First-principles data

crystal, space group, system, functional, calculated band gap [eV]
(11-20)-oriented NaIrS2 surface, P-3m1, 7.3 Å thick film, HISS, 1.71
CsRbAs2P, Fmmm, -, HSE06, 1.05
Th2HTe3, Ibam, -, r²SCAN, 0.00
Ti2CuAl3, R-3m, "(11-20) biaxial strain, ε = +2.25%", HSE06, 0.00
Sr4Li3AgAs4, Imm2, -, LDA, 0.73
Fr2NaEuBr6, Fm-3m, -, HSE06, 1.59
Cs2TeO4, Pnma, -, HSE06, 4.92
SrCaPd2CuGe3, P1, "+2% uniaxial strain along [001], other dimensions held", HSE06, 0.00